First-principles data

Q: What does DFT (LDA) give for TiTe2 (titanium ditelluride) (space group #160)?
A: The unit cell volume (hexagonal axes) is 226.6 Å³ and the number of formula units Z is 3.

Q: What does DFT (r2SCAN) give for SrSi2 (strontium disilicide) (space group #166)?
A: The conventional cell volume (hexagonal axes, Z = 3) is 224.2 Å³.

Task: estimate the r²SCAN+rVV10 result for RbPbCl3 (space group Pnma).
Answer: volume of the conventional unit cell 648.6 Å³ and number of atoms in the cell 20

Task: estimate the Stillinger-Weber (force field) result for ordered ZnS0.8Te0.2 (space group #156).
Answer: cell volume V (20 atoms) 435.6 Å³ and volume per atom 21.78 Å³

Q: What does vdW-DF give for In4BSb5 (space group #160)?
A: The volume of the unit cell (hexagonal axes) is 1058 Å³, the number of formula units Z is 3 and the volume per atom is 35.25 Å³.

Task: estimate the optB86b-vdW result for Ti8Cu3Te (space group #12).
Answer: unit-cell volume 383.8 Å³, number of formula units Z 2 and volume per atom 15.99 Å³

Task: estimate the PET-OMAD-S (machine-learned potential) result for Tl (space group P63/mmc).
Answer: cell volume 57.02 Å³, number of atoms in the cell 2 and volume per atom 28.51 Å³

Task: estimate the DFT-PBEsol result for Zr5CN4 (space group #12).
Answer: unit cell volume 240.1 Å³ and number of formula units Z 2